Calculated properties

[r²SCAN] Al20V2Er (Fd-3m, No. 227): absorption of a small sphere in water (400 to 700 nm) = 9.8 μm²/μm³, absorption of a small sphere in water (700 to 1350 nm) = 2.4 μm²/μm³
[r²SCAN] Au3CuY4 (Pmm2, No. 25): absorption of a small sphere in water (400 to 700 nm) = 30 μm²/μm³, absorption of a small sphere in water (700 to 1350 nm) = 5.3 μm²/μm³
[r²SCAN] Mo13Nb3 (Pm-3m, No. 221): absorption of a small sphere in water (400 to 700 nm) = 9.8 μm²/μm³, absorption of a small sphere in water (700 to 1350 nm) = 3.8 μm²/μm³
[r²SCAN] BiRhCa (Pnma, No. 62): absorption of a small sphere in water (400 to 700 nm) = 21 μm²/μm³, absorption of a small sphere in water (700 to 1350 nm) = 9.4 μm²/μm³
[r²SCAN+rVV10] IrNi2Se6 (C2/m, No. 12): absorption of a small sphere in water (400 to 700 nm) = 21 μm²/μm³, absorption of a small sphere in water (700 to 1350 nm) = 4.6 μm²/μm³
[r²SCAN] PtPd2LaSi (P4mm, No. 99): absorption of a small sphere in water (400 to 700 nm) = 18 μm²/μm³, absorption of a small sphere in water (700 to 1350 nm) = 5.6 μm²/μm³
[r²SCAN] AlNi5 (Cmmm, No. 65): absorption of a small sphere in water (400 to 700 nm) = 16 μm²/μm³, absorption of a small sphere in water (700 to 1350 nm) = 3.7 μm²/μm³
[r²SCAN] InIr2Ba2 (C2/c, No. 15): absorption of a small sphere in water (400 to 700 nm) = 14 μm²/μm³, absorption of a small sphere in water (700 to 1350 nm) = 4.9 μm²/μm³
[r²SCAN+rVV10] Fr2EuAgBr6 (Fm-3m): absorption of a small sphere in water (400 to 700 nm) = 0.87 μm²/μm³, absorption of a small sphere in water (700 to 1350 nm) = 2.9 μm²/μm³
[r²SCAN] BaPd3In2 (Cmcm): absorption of a small sphere in water (400 to 700 nm) = 26 μm²/μm³, absorption of a small sphere in water (700 to 1350 nm) = 4.8 μm²/μm³
[r²SCAN] Cd2Au4La (I4/mmm, No. 139): absorption of a small sphere in water (400 to 700 nm) = 18 μm²/μm³, absorption of a small sphere in water (700 to 1350 nm) = 5.4 μm²/μm³
[r²SCAN] TiTaFeRu (F-43m): absorption of a small sphere in water (400 to 700 nm) = 8.9 μm²/μm³, absorption of a small sphere in water (700 to 1350 nm) = 4.2 μm²/μm³
[r²SCAN] BaZnIn2Ge (Imm2): absorption of a small sphere in water (400 to 700 nm) = 12 μm²/μm³, absorption of a small sphere in water (700 to 1350 nm) = 5.0 μm²/μm³
[r²SCAN] Ga2PdV (P4/mmm, No. 123): absorption of a small sphere in water (400 to 700 nm) = 12 μm²/μm³, absorption of a small sphere in water (700 to 1350 nm) = 3.7 μm²/μm³
[r²SCAN] ZnPt2Y (R-3m, No. 166): absorption of a small sphere in water (400 to 700 nm) = 18 μm²/μm³, absorption of a small sphere in water (700 to 1350 nm) = 5.1 μm²/μm³
[r²SCAN] ordered ZnGa0.5Al2.5 (Cmcm, No. 63): absorption of a small sphere in water (400 to 700 nm) = 5.0 μm²/μm³, absorption of a small sphere in water (700 to 1350 nm) = 1.6 μm²/μm³